First-principles data

HfAg5 (P-62m)
functional: HSE06 hybrid DFT
volume: 18.1 Å³/atom

Y4Fe4Al (C2/m)
functional: r2SCAN meta-GGA
bulk modulus: 68 GPa